DFT results

1. MoPt$_4$Ni$_3$ (C2/m, monoclinic), neutral $\mathrm{Pt_{Ni}}$ defect (next to 4 Ni and 8 Pt), 32-atom simulation cell: vdW-DF-cx density of states within about 0.4 eV of the Fermi level 1.336 states/eV per atom, spin polarisation near the Fermi level -8.69 %, net spin moment of the cell 2.267 μB, largest spin moment on one atom 0.315 μB